DFT results

Y2Fe5Ni3B2 (P6mm) by r2SCAN with spin–orbit coupling => orbital magnetic moment of nickel with spins along c 0.024 μB, nickel orbital moment m_orb for S ∥ a 0.023 μB
Zr2FeCu (Fm-3m) by r2SCAN with spin–orbit coupling => zirconium orbital moment m_orb for S ∥ a -0.012 μB, iron orbital moment m_orb for S ∥ a 0.027 μB, copper orbital moment m_orb for S ∥ a 0.005 μB
NiIrAu (P4/nmm, no. 129) by r2SCAN with spin–orbit coupling => orbital magnetic moment of nickel with spins along c 0.034 μB
CrPTe (P213, no. 198) by r2SCAN with spin–orbit coupling => chromium orbital moment m_orb for S ∥ a -0.014 μB
Sc2Co2Ni15 (R-3m, no. 166) by r2SCAN with spin–orbit coupling => orbital magnetic moment of cobalt with spins along c 0.072 μB, cobalt orbital moment m_orb for S ∥ a 0.075 μB
LaFe2Ga9 (P6/mmm, no. 191) by r2SCAN with spin–orbit coupling => iron orbital moment m_orb for S ∥ a 0.037 μB
MoCrNiRh (Pmmm) by r2SCAN with spin–orbit coupling => orbital moment μL of Ni for b-axis magnetisation 0.019 μB, orbital moment μL of Rh for b-axis magnetisation 0.008 μB
HfZrMnCo (P4mm, no. 99) by r2SCAN with spin–orbit coupling => orbital magnetic moment of manganese with spins along c -0.036 μB, orbital magnetic moment of cobalt with spins along c 0.056 μB
Ti4Mn3Rh (Pmmm, no. 47) by r2SCAN with spin–orbit coupling => rhodium orbital moment m_orb for S ∥ a 0.010 μB, orbital moment μL of Rh for b-axis magnetisation 0.010 μB
Mn2CoInC (P4/mmm, no. 123) by r2SCAN with spin–orbit coupling => orbital magnetic moment of cobalt with spins along c 0.074 μB, orbital magnetic moment of indium with spins along c -0.003 μB, cobalt orbital moment m_orb for S ∥ a 0.048 μB, indium orbital moment m_orb for S ∥ a -0.003 μB
YCo (R-3m, no. 166) by r2SCAN with spin–orbit coupling => orbital magnetic moment of yttrium with spins along c 0.000 μB, orbital magnetic moment of cobalt with spins along c 0.052 μB, cobalt orbital moment m_orb for S ∥ a 0.056 μB
Lu2CoAl3 (P63/mmc, no. 194) by r2SCAN with spin–orbit coupling => lutetium orbital moment m_orb for S ∥ a 0.000 μB, cobalt orbital moment m_orb for S ∥ a 0.064 μB, orbital moment μL of Co with magnetisation parallel to [120] 0.064 μB
CoNi2Zn4 (I4/mmm, no. 139) by r2SCAN with spin–orbit coupling => orbital moment μL of Co with magnetisation parallel to [1 −1 0] 0.047 μB
Y3Fe8Ni (R-3m, no. 166) by r2SCAN with spin–orbit coupling => orbital magnetic moment of nickel with spins along c 0.048 μB, nickel orbital moment m_orb for S ∥ a 0.050 μB
NbCoB2 (Pnma, no. 62) by r2SCAN with spin–orbit coupling => orbital moment μL of Co for b-axis magnetisation 0.036 μB, orbital magnetic moment of cobalt with spins along c 0.048 μB
FeRuIrSi (F-43m, no. 216) by r2SCAN with spin–orbit coupling => iron orbital moment m_orb for S ∥ a 0.058 μB, ruthenium orbital moment m_orb for S ∥ a -0.002 μB, iridium orbital moment m_orb for S ∥ a 0.042 μB
Zr2VSi2 (P4/mbm) by r2SCAN with spin–orbit coupling => orbital magnetic moment of vanadium with spins along c -0.025 μB, orbital moment μL of V with magnetisation parallel to [1 −1 0] -0.029 μB
TiFeCoGe (F-43m, no. 216) by r2SCAN with spin–orbit coupling => orbital magnetic moment of cobalt with spins along c 0.035 μB, cobalt orbital moment m_orb for S ∥ a 0.035 μB
FeRuS2 (P-4m2, no. 115) by r2SCAN with spin–orbit coupling => orbital magnetic moment of iron with spins along c 0.005 μB, iron orbital moment m_orb for S ∥ a 0.043 μB
CrRhAs (P-62m, no. 189) by r2SCAN with spin–orbit coupling => orbital magnetic moment of rhodium with spins along c 0.004 μB
Fe2Co3Ni2 (C2/m, no. 12) by r2SCAN with spin–orbit coupling => Ni orbital moment for magnetization along [1 0 −0.38] 0.047 μB, orbital moment μL of Ni for b-axis magnetisation 0.044 μB
V3Co4Zn (P4/mmm, no. 123) by r2SCAN with spin–orbit coupling => cobalt orbital moment m_orb for S ∥ a 0.034 μB
NaCu3MnSe4 (P-43m, no. 215) by r2SCAN with spin–orbit coupling => copper orbital moment m_orb for S ∥ a 0.009 μB, manganese orbital moment m_orb for S ∥ a 0.026 μB, selenium orbital moment m_orb for S ∥ a 0.007 μB
MnCo2PtN (P4/mmm, no. 123) by r2SCAN with spin–orbit coupling => orbital magnetic moment of cobalt with spins along c 0.065 μB, orbital magnetic moment of platinum with spins along c 0.074 μB, orbital magnetic moment of nitrogen with spins along c 0.003 μB